{"formula": "monoclinic Ba6BiSe2At3", "sg": "No. 12", "xc": "r2SCAN+rVV10", "zz component of the Bi electric-field-gradient tensor in its principal axis system [×10²¹ V/m²]": 6.98, "asymmetry parameter of the electric field gradient at Bi": 0.07, "magnitude of the Bi quadrupole coupling constant [MHz]": 71.2, "position of the highest-frequency peak in the bismuth NQR spectrum [MHz]": 11.9, "zz component of the Se electric-field-gradient tensor in its principal axis system [×10²¹ V/m²]": 1.94, "asymmetry parameter of the electric field gradient at Se": 0.08}
{"formula": "trigonal La2AgAuGe2", "sg": "No. 156", "xc": "DFT (r2SCAN)", "zz component of the Ag electric-field-gradient tensor in its principal axis system [×10²¹ V/m²]": 18.4, "asymmetry parameter of the electric field gradient at Ag": 0.00}
{"formula": "hexagonal YScAl6", "sg": "No. 187", "xc": "DFT (r2SCAN)", "zz component of the Y electric-field-gradient tensor in its principal axis system [×10²¹ V/m²]": 3.05, "asymmetry parameter of the electric field gradient at Y": 0.00, "zz component of the Sc electric-field-gradient tensor in its principal axis system [×10²¹ V/m²]": 0.97, "asymmetry parameter of the electric field gradient at Sc": 0.00, "magnitude of the Sc quadrupole coupling constant [MHz]": 5.16, "position of the highest-frequency peak in the scandium NQR spectrum [MHz]": 1.11}
{"formula": "monoclinic Ca2TaWO6", "sg": "No. 11", "xc": "r2SCAN+U", "zz component of the Ta electric-field-gradient tensor in its principal axis system [×10²¹ V/m²]": 24.2, "asymmetry parameter of the electric field gradient at Ta": 0.04, "magnitude of the Ta quadrupole coupling constant [MHz]": 1856, "position of the highest-frequency peak in the tantalum NQR spectrum [MHz]": 398, "zz component of the W electric-field-gradient tensor in its principal axis system [×10²¹ V/m²]": -21.1, "asymmetry parameter of the electric field gradient at W": 0.09}
{"formula": "BiCuF6", "sg": "Fm-3m", "xc": "r2SCAN+U", "zz component of the Cu electric-field-gradient tensor in its principal axis system [×10²¹ V/m²]": -3.32, "asymmetry parameter of the electric field gradient at Cu": 0.00, "magnitude of the Cu quadrupole coupling constant [MHz]": 17.6, "position of the highest-frequency peak in the copper NQR spectrum [MHz]": 8.82, "zz component of the F electric-field-gradient tensor in its principal axis system [×10²¹ V/m²]": 17.3, "asymmetry parameter of the electric field gradient at F": 0.00}
{"formula": "Cs3AgF7", "sg": "P4/mbm", "xc": "DFT (r2SCAN)", "zz component of the Ag electric-field-gradient tensor in its principal axis system [×10²¹ V/m²]": 18.2, "asymmetry parameter of the electric field gradient at Ag": 0.05}
{"formula": "Y2Rh3Ga9", "sg": "Cmcm", "xc": "DFT (r2SCAN)", "zz component of the Y electric-field-gradient tensor in its principal axis system [×10²¹ V/m²]": 0.70, "asymmetry parameter of the electric field gradient at Y": 0.33}
{"formula": "monoclinic Au8In2Al", "sg": "No. 12", "xc": "DFT (r2SCAN)", "zz component of the In electric-field-gradient tensor in its principal axis system [×10²¹ V/m²]": -7.21, "asymmetry parameter of the electric field gradient at In": 0.91, "magnitude of the In quadrupole coupling constant [MHz]": 135, "position of the highest-frequency peak in the indium NQR spectrum [MHz]": 20.9, "zz component of the Al electric-field-gradient tensor in its principal axis system [×10²¹ V/m²]": -0.78, "asymmetry parameter of the electric field gradient at Al": 0.95}
{"formula": "trigonal CaMgVF6", "sg": "No. 163", "xc": "r2SCAN+U", "zz component of the Ca electric-field-gradient tensor in its principal axis system [×10²¹ V/m²]": -0.25, "asymmetry parameter of the electric field gradient at Ca": 0.00, "magnitude of the Ca quadrupole coupling constant [MHz]": 0.243, "position of the highest-frequency peak in the calcium NQR spectrum [MHz]": 0.052, "zz component of the Mg electric-field-gradient tensor in its principal axis system [×10²¹ V/m²]": 0.38, "asymmetry parameter of the electric field gradient at Mg": 0.00}
{"formula": "tetragonal Y2MnCoSi2", "sg": "No. 115", "xc": "DFT (r2SCAN)", "zz component of the Co electric-field-gradient tensor in its principal axis system [×10²¹ V/m²]": -2.87, "asymmetry parameter of the electric field gradient at Co": 0.00, "magnitude of the Co quadrupole coupling constant [MHz]": 29.1, "position of the highest-frequency peak in the cobalt NQR spectrum [MHz]": 6.24, "zz component of the Si electric-field-gradient tensor in its principal axis system [×10²¹ V/m²]": -1.34, "asymmetry parameter of the electric field gradient at Si": 0.07}
{"formula": "tetragonal MgFe2Pt9", "sg": "No. 123", "xc": "DFT (r2SCAN)", "zz component of the Mg electric-field-gradient tensor in its principal axis system [×10²¹ V/m²]": 0.16, "asymmetry parameter of the electric field gradient at Mg": 0.00, "magnitude of the Mg quadrupole coupling constant [MHz]": 0.781, "position of the highest-frequency peak in the magnesium NQR spectrum [MHz]": 0.234, "zz component of the Fe electric-field-gradient tensor in its principal axis system [×10²¹ V/m²]": 0.53, "asymmetry parameter of the electric field gradient at Fe": 0.00}
{"formula": "rhombohedral BaEuPBr", "sg": "No. 160", "xc": "r2SCAN+rVV10", "zz component of the Ba electric-field-gradient tensor in its principal axis system [×10²¹ V/m²]": 0.52, "asymmetry parameter of the electric field gradient at Ba": 0.00, "magnitude of the Ba quadrupole coupling constant [MHz]": 2.99, "position of the highest-frequency peak in the barium NQR spectrum [MHz]": 1.50, "zz component of the Eu electric-field-gradient tensor in its principal axis system [×10²¹ V/m²]": 8.52, "asymmetry parameter of the electric field gradient at Eu": 0.00}
{"formula": "tetragonal LaFeNiP2", "sg": "No. 119", "xc": "DFT (r2SCAN)", "zz component of the La electric-field-gradient tensor in its principal axis system [×10²¹ V/m²]": -1.47, "asymmetry parameter of the electric field gradient at La": 0.12, "magnitude of the La quadrupole coupling constant [MHz]": 7.30, "position of the highest-frequency peak in the lanthanum NQR spectrum [MHz]": 1.56, "zz component of the Fe electric-field-gradient tensor in its principal axis system [×10²¹ V/m²]": 2.88, "asymmetry parameter of the electric field gradient at Fe": 0.01}
{"formula": "Nb4SnC2Se", "sg": "P-6m2", "xc": "DFT (r2SCAN)", "zz component of the Sn electric-field-gradient tensor in its principal axis system [×10²¹ V/m²]": -27.0, "asymmetry parameter of the electric field gradient at Sn": 0.00, "zz component of the C electric-field-gradient tensor in its principal axis system [×10²¹ V/m²]": 0.30, "asymmetry parameter of the electric field gradient at C": 0.00, "zz component of the Se electric-field-gradient tensor in its principal axis system [×10²¹ V/m²]": 8.50, "asymmetry parameter of the electric field gradient at Se": 0.00}
{"formula": "trigonal calcium bisulfide (Ca(SH)2)", "sg": "No. 164", "xc": "r2SCAN+rVV10", "zz component of the Ca electric-field-gradient tensor in its principal axis system [×10²¹ V/m²]": 0.97, "asymmetry parameter of the electric field gradient at Ca": 0.00, "magnitude of the Ca quadrupole coupling constant [MHz]": 0.953, "position of the highest-frequency peak in the calcium NQR spectrum [MHz]": 0.204, "zz component of the H electric-field-gradient tensor in its principal axis system [×10²¹ V/m²]": 2.20, "asymmetry parameter of the electric field gradient at H": 0.00}
{"formula": "Fe6CoPd12", "sg": "R-3", "xc": "DFT (r2SCAN)", "zz component of the Fe electric-field-gradient tensor in its principal axis system [×10²¹ V/m²]": -1.73, "asymmetry parameter of the electric field gradient at Fe": 0.86, "zz component of the Co electric-field-gradient tensor in its principal axis system [×10²¹ V/m²]": 0.44, "asymmetry parameter of the electric field gradient at Co": 0.00, "magnitude of the Co quadrupole coupling constant [MHz]": 4.47, "position of the highest-frequency peak in the cobalt NQR spectrum [MHz]": 0.957}
{"formula": "orthorhombic Sr5Si2P6", "sg": "No. 55", "xc": "r2SCAN+rVV10", "zz component of the Si electric-field-gradient tensor in its principal axis system [×10²¹ V/m²]": -2.15, "asymmetry parameter of the electric field gradient at Si": 0.68}
{"formula": "cubic Fr2HgF6", "sg": "No. 225", "xc": "DFT (r2SCAN)", "zz component of the Fr electric-field-gradient tensor in its principal axis system [×10²¹ V/m²]": 0.00, "zz component of the F electric-field-gradient tensor in its principal axis system [×10²¹ V/m²]": 20.3, "asymmetry parameter of the electric field gradient at F": 0.00}
{"formula": "orthorhombic Zr2Mo3Si4", "sg": "No. 62", "xc": "DFT (r2SCAN)", "zz component of the Zr electric-field-gradient tensor in its principal axis system [×10²¹ V/m²]": -1.54, "asymmetry parameter of the electric field gradient at Zr": 0.72, "magnitude of the Zr quadrupole coupling constant [MHz]": 6.56, "position of the highest-frequency peak in the zirconium NQR spectrum [MHz]": 1.82}
{"formula": "trigonal CePaCo2P2", "sg": "No. 164", "xc": "DFT (r2SCAN)", "zz component of the Co electric-field-gradient tensor in its principal axis system [×10²¹ V/m²]": 6.86, "asymmetry parameter of the electric field gradient at Co": 0.00, "magnitude of the Co quadrupole coupling constant [MHz]": 69.7, "position of the highest-frequency peak in the cobalt NQR spectrum [MHz]": 14.9, "zz component of the P electric-field-gradient tensor in its principal axis system [×10²¹ V/m²]": -0.66, "asymmetry parameter of the electric field gradient at P": 0.00}
{"formula": "tetragonal Pt5CdGe", "sg": "No. 123", "xc": "DFT (r2SCAN)", "zz component of the Cd electric-field-gradient tensor in its principal axis system [×10²¹ V/m²]": 0.41, "asymmetry parameter of the electric field gradient at Cd": 0.00, "asymmetry parameter of the electric field gradient at Ge": 0.00}
{"formula": "KNaCmTaO5", "sg": "P4/nmm", "xc": "DFT (r2SCAN)", "zz component of the K electric-field-gradient tensor in its principal axis system [×10²¹ V/m²]": 1.91, "asymmetry parameter of the electric field gradient at K": 0.00, "magnitude of the K quadrupole coupling constant [MHz]": 2.79, "position of the highest-frequency peak in the potassium NQR spectrum [MHz]": 1.39, "zz component of the Na electric-field-gradient tensor in its principal axis system [×10²¹ V/m²]": 0.72, "asymmetry parameter of the electric field gradient at Na": 0.00}
{"formula": "RbCuZrTe3", "sg": "P21/m", "xc": "r2SCAN+rVV10", "zz component of the Rb electric-field-gradient tensor in its principal axis system [×10²¹ V/m²]": -2.23, "asymmetry parameter of the electric field gradient at Rb": 0.13, "magnitude of the Rb quadrupole coupling constant [MHz]": 7.20, "position of the highest-frequency peak in the rubidium NQR spectrum [MHz]": 3.61, "zz component of the Cu electric-field-gradient tensor in its principal axis system [×10²¹ V/m²]": 2.06, "asymmetry parameter of the electric field gradient at Cu": 0.07}
{"formula": "rhombohedral K6TiF12", "sg": "No. 148", "xc": "DFT (r2SCAN)", "zz component of the K electric-field-gradient tensor in its principal axis system [×10²¹ V/m²]": -1.96, "asymmetry parameter of the electric field gradient at K": 0.83, "magnitude of the K quadrupole coupling constant [MHz]": 2.86, "position of the highest-frequency peak in the potassium NQR spectrum [MHz]": 1.59, "zz component of the Ti electric-field-gradient tensor in its principal axis system [×10²¹ V/m²]": 1.21, "asymmetry parameter of the electric field gradient at Ti": 0.00}